Calculated properties

SOGGA predicts that Hg2Be4S3Se3 [P3m1] has an electron band mass of 0.20 m0.